Simulation summary

CrIr3 [Pm-3m, cubic], neutral Cr-site vacancy (VCr), Cr-rich conditions by r2SCAN -> unrelaxed formation energy E_f 3.24 eV, ΔM_net -3.3 Bohr magnetons
Mn2CoGa [Imm2, orthorhombic], neutral Co-site vacancy (VCo), Co-rich conditions by r2SCAN -> unrelaxed formation energy E_f 1.43 eV, ΔM_net 1.1 Bohr magnetons
AgRhF6 [P-1, triclinic], neutral F-site vacancy (VF), Wyckoff 2i, x = 0.12, y = 0.57, z = 0.28, fluorine-rich growth by r2SCAN -> unrelaxed formation energy E_f 2.80 eV, ΔM_net -1 Bohr magnetons
Ga2TeSe2 [I41md], neutral Se vacancy, Se-rich by r2SCAN+rVV10 -> unrelaxed formation energy E_f 3.40 eV, ΔM_net 0.0 Bohr magnetons
Cu2(PO4)F [C2/c], neutral O vacancy, site 8f at 0.18 0.09 0.4, O-rich by r2SCAN -> unrelaxed formation energy E_f 4.49 eV, ΔM_net 0.0 Bohr magnetons
D019 La3Al, neutral Al-site vacancy (VAl), Al-rich conditions by r2SCAN -> unrelaxed formation energy E_f 2.77 eV
Al4GeS4 [Pa-3, cubic], neutral Ge-site vacancy (VGe), Ge-rich conditions by r2SCAN -> unrelaxed formation energy E_f 4.93 eV
ZrS [P4/nmm, tetragonal], neutral Zr-site vacancy (VZr), Zr-rich conditions by r2SCAN -> unrelaxed formation energy E_f 0.77 eV, ΔM_net 0.0 Bohr magnetons
TaRu3 [P-6m2], neutral Ru vacancy, site 1b at 0 0 0.5, Ru-rich by r2SCAN -> unrelaxed formation energy E_f 3.06 eV, ΔM_net 0.0 Bohr magnetons
Ag6GeO4(SO4) [I4_1/amd, tetragonal], neutral Ge-site vacancy (VGe), Ge-rich conditions by r2SCAN -> unrelaxed formation energy E_f 9.92 eV
NdRh2P2 [P4/nmm, tetragonal], neutral Rh-site vacancy (VRh), 2a site (0.75, 0.25, 0), Rh-rich conditions by r2SCAN -> unrelaxed formation energy E_f 1.86 eV, change in total magnetic moment excluding 4f moments 0.0 Bohr magnetons
ZnTa2(P2O7)3 [P21/c], neutral O vacancy, site 4e at 0.14 0.5 0.4, O-rich by r2SCAN -> unrelaxed formation energy E_f 4.27 eV, ΔM_net 0.0 Bohr magnetons
SrPtSi [P2_13, cubic], neutral Pt-site vacancy (VPt), Pt-rich conditions by r2SCAN -> unrelaxed formation energy E_f 3.63 eV, ΔM_net 0.0 Bohr magnetons
BiTi8O7 [Cmmm, orthorhombic], neutral Bi-site vacancy (VBi), Bi-rich conditions by r2SCAN -> unrelaxed formation energy E_f 1.32 eV
V2WO8 [Cm, monoclinic], neutral W-site vacancy (v_W), W-rich conditions by r2SCAN -> unrelaxed formation energy E_f 18.69 eV